Computed values

compound & symmetry & theory & net moment m per formula unit [Bohr magnetons] \\
\hline
I₃NiO₂Rb₄ & P1̄, No. 2 & r2SCAN & 1.0 \\